Q: What does r2SCAN+U give for BrCsCuF$_{2}$ [Cmcm, no. 63]?
A: The mean Bader basin volume V$_{Bader}$ of Cs is 34.2 Å^3, the mean Bader basin volume V$_{Bader}$ of Cu is 11.4 Å^3, the mean Bader basin volume V$_{Bader}$ of Br is 32.5 Å^3 and the mean Bader basin volume V$_{Bader}$ of F is 15.4 Å^3.

Q: What does r2SCAN+rVV10 give for AgBi$_{2}$Ca [P4/nmm, no. 129]?
A: The volume-normalized absorption cross section of a small nanosphere in water (400–700 nm) is 23 μm²/μm³ and the volume-normalized absorption cross section of a small nanosphere in water (700–1350 nm) is 4.0 μm²/μm³.

Q: What does r2SCAN meta-GGA give for In$_{5}$Ti$_{3}$ [Cmmm, no. 65]?
A: The ΔH$_{f}$ is -0.2 eV atom⁻¹.

Task: estimate the HSE06 hybrid DFT result for InGa4As2Sb3 [Imm2] (+2% biaxial strain in the (001) plane).
Answer: volume per atom 28 Å^3/atom

Task: estimate the HSE06 hybrid DFT result for lanthanum zirconate [Fd$\bar{3}$m, no. 227].
Answer: HSE06 Fermi surface complexity factor for electrons 0.9, HSE06 conduction-band effective mass in the light-mass direction 1.01 m_e, HSE06 electron effective mass along the heaviest direction 1.01 m_e, HSE06 minimum direct CB1–CB2 splitting near the CBM 0.67 eV, assured electron complexity factor (HSE06) 0.9 and assured m*$_{DOS}$,e (HSE06) 0.91 m_e

Q: What does r2SCAN+rVV10 give for Tl3Ce3InS8 [R-3m]?
A: The electronic density of states at the Fermi level N(E$_{F}$) is 0.98 per eV per atom.

Q: What does r2SCAN meta-GGA give for Ba$_{3}$CuO$_{9}$Ta$_{2}$ [C2/m, no. 12]?
A: The ΔE to next VB (same spin) is 0.48 eV.

Task: estimate the r2SCAN meta-GGA result for the (101) surface of PtPHS [Pc] (remark: may be polar).
Answer: specific surface energy 0.7 J/m²

Task: estimate the r2SCAN meta-GGA result for Mn on the Zn site in zinc telluride (sublattice concentration 1/16).
Answer: substitution energy 0.0 eV

Task: estimate the r2SCAN+U shifted to the HSE06 gap result for KO$_{7}$Si$_{2}$U [P4/mbm, no. 127].
Answer: zero-frequency electronic refractive index 1.69, optical dielectric constant 2.84, real refractive index (589 nm) 1.71, long-wavelength Δn 0.072, optical anisotropy Δn (589 nm) 0.077 and Abbe value 38

Q: What does r2SCAN+rVV10 give for Ba2P [P-3m1]?
A: The cohesion energy is 3.69 eV atom⁻¹ and the density ρ is 3.37 g cm⁻³.

Q: What does DFT (PBEsol) give for F$_{6}$Tl$_{2}$Zr [P$\bar{3}$m1, no. 164] (at p = 5 GPa)?
A: The lowest zone-center optical phonon frequency (negative if imaginary) is 52.12 cm^-1, the orientationally averaged electronic relative permittivity ε$_{r}$,∞ is 3.358, the directionally averaged long-wavelength refractive index is 1.833 and the birefringence (n$_{e}$ − n$_{o}$) is -0.049.

Task: estimate the r2SCAN meta-GGA result for MgCoSb [F-43m].
Answer: lowest zone-center optical phonon frequency (negative if imaginary) 188.2 cm^-1

Q: What does r2SCAN+rVV10 give for C$_{18}$H$_{14}$N$_{2}$S$_{4}$ [P2$_{1}$/c, no. 14]?
A: The hull distance is 225 meV atom⁻¹, the cohesion energy is 5.03 eV atom⁻¹ and the density ρ is 1.55 g cm⁻³.

Task: estimate the r2SCAN with HSE06 band edges result for N on S's site in La3ZnAlS7 [P63] (site 2b at 1/3 2/3 0.78).
Answer: photoluminescence linewidth at 300 K for recombination of a conduction-band electron with the defect in charge state 0 0.52 eV

Task: estimate the DD-RSH-CAM result for C on O's site in delafossite AgAlO2 [R-3m] (remark: further charges may be stable).
Answer: ε(+1/+4) − E$_{v}$ 0.66 eV, E$_{c}$ − ε(+1/+4) 2.83 eV, ε(0/+1) − E$_{v}$ 1.18 eV, E$_{c}$ − ε(0/+1) 2.32 eV, ε(−1/0) − E$_{v}$ 3.01 eV and E$_{c}$ − ε(−1/0) 0.49 eV

Q: What does r2SCAN meta-GGA give for Cu$_{2}$MgPt [P4/mmm, no. 123]?
A: The compression modulus is 147 GPa.

Task: estimate the r2SCAN meta-GGA result for MgV2Ir3 [P4/mmm].
Answer: Drude plasma frequency 5.02 eV, root mean square (RMS) electron velocity on the Fermi surface 4.93 ×10⁵ m/s, electrical resistivity times electron MFP 10.6 ×10⁻¹⁶ Ω m², lowest free-carrier plasma energy 3.52 eV, maximum plasma frequency 5.62 eV and resistivity–mean free path product along the best axis 8.75 ×10⁻¹⁶ Ω m²

Q: What does r2SCAN meta-GGA give for aluminum vanadate [I$\bar{4}$, no. 82]?
A: The shear modulus μ is 12.4 GPa, the Young modulus is 24.7 GPa, the transverse contraction ratio is 0.00, the density ρ is 1.93 g cm⁻³, the bulk modulus of elasticity is 6.1 GPa and the elastic anisotropy index Aᵁ is 3.3.

Q: What does r2SCAN with HSE06 band edges give for Al on Nb's site in Sr2AlNbO6 [Fm-3m]?
A: The ZPL (e⁻ capture at q = -1) is 3.28 eV, the Franck–Condon shift for electron capture at charge -1 is 0.98 eV, the average vibrational quantum for electron capture by a centre of charge -1 is 61 meV, the Huang–Rhys factor (lower bound) for electron capture in the -1 charge state is 16.1, the classical barrier for electron capture by multiphonon emission at a center of charge -1 is 1.34 eV and the luminescence peak if a centre of charge -1 captures an electron radiatively is 2.30 eV.

Task: estimate the r2SCAN+rVV10 result for Bi$_{5}$In$_{5}$Sn$_{2}$ [C2/m, no. 12].
Answer: In 5s projected DOS at the Fermi level (states/eV per In atom) 0.12, In 5p projected DOS at the Fermi level (states/eV per In atom) 0.33, Sn 5s projected DOS at the Fermi level (states/eV per Sn atom) 0.095, Sn 5p projected DOS at the Fermi level (states/eV per Sn atom) 0.41, Bi 6s projected DOS at the Fermi level (states/eV per Bi atom) 0.041 and Bi 6p projected DOS at the Fermi level (states/eV per Bi atom) 0.54

Q: What does HSE06+D3 give for rhombohedral tungsten disulfide?
A: The calculated bandgap is 1.7 eV.
In the lab, it shows an optical gap of 2.07 eV (3R).

Task: estimate the r2SCAN meta-GGA result for a neutral Se vacancy (next to 3 Cd and 1 Zn) in Cd3Zn2SSe4 [Cm] (30-atom cell).
Answer: calculated max. energy gap near E$_{F}$ 1.338 eV and calculated electronic gap between occupied and empty levels 1.338 eV

Q: What does r2SCAN with HSE06 band edges give for a Na interstitial in MgNa$_{6}$S$_{4}$ [P6$_{3}$mc, no. 186]?
A: The ε(0/+1) − E$_{v}$ is 3.49 eV and the E$_{c}$ − ε(0/+1) is 0.07 eV.